We ran r2SCAN+rVV10 with HSE06 band edges on a Cd vacancy (V_{Cd}) in Cd3TeS2 in Fdd2 (16b (0.02, 0.08, 0.51)) and found that its no. of unpaired electrons for defect charge +2 is 0.00, its no. of unpaired electrons for defect charge 0 is 0.00, its no. of unpaired electrons for defect charge -1 is 1 and its no. of unpaired electrons for defect charge -2 is 0.00.
When a Be vacancy (V_{Be}) in ordered BeTe0.5Se0.5 in I-42d is calculated with r2SCAN with HSE06 band edges (remark: further charges may be stable), the no. of unpaired electrons for defect charge -1 is 1 and the no. of unpaired electrons for defect charge -2 is 0.00.
We ran r2SCAN with HSE06 band edges on a Co substitutional on Al (Co_{Al}) in sillimanite (Al2SiO5) (Wyckoff site 4a, x = 0, y = 0, z = 0) and found that its no. of unpaired electrons for defect charge +1 is 1, its no. of unpaired electrons for defect charge 0 is 0.00 and its no. of unpaired electrons for defect charge -1 is 3.
We ran r2SCAN with HSE06 band edges on Mn on Zn's site in Zn4SeS3 in P-43m and found that its no. of unpaired electrons for defect charge +1 is 4 and its no. of unpaired electrons for defect charge 0 is 5.
We ran r2SCAN with HSE06 band edges on Si on the Mg site (Si_{Mg}) in MgCdSi2As4 in I-4 and found that its no. of unpaired electrons for defect charge +2 is 0.00, its no. of unpaired electrons for defect charge +1 is 1 and its no. of unpaired electrons for defect charge 0 is 0.00.
When a F substitutional on S (F_{S}) in IrSbS in Pbca is calculated with r2SCAN with HSE06 band edges (remark: further charges may be stable), the no. of unpaired electrons for defect charge +1 is 0.00 and the no. of unpaired electrons for defect charge 0 is 1.
When an O substitutional on Te (O_{Te}) in zinc blende ZnTe is calculated with r2SCAN+rVV10 with HSE06 band edges, the no. of unpaired electrons for defect charge 0 is 0.00, the no. of unpaired electrons for defect charge -1 is 1 and the no. of unpaired electrons for defect charge -2 is 0.00.
When a N vacancy (V_{N}) in orthorhombic ZnGeN2 (Wyckoff site 4a, x = 0.1, y = 0.14, z = 0.39) is calculated with r2SCAN with HSE06 band edges (remark: further charges may be stable), the no. of unpaired electrons for defect charge +3 is 0.00, the no. of unpaired electrons for defect charge +1 is 0.00, the no. of unpaired electrons for defect charge 0 is 1 and the no. of unpaired electrons for defect charge -1 is 0.00.